r2SCAN+U gives orthorhombic strontium manganese iron oxide Sr6Mn3FeO14 (space group Amm2) a shear modulus of 88.3 GPa, a Young's modulus of 220 GPa, a Poisson ratio of 0.25, a density of 5.50 g/cm³, a hydrostatic bulk modulus of 145 GPa and a universal anisotropy index of 0.05.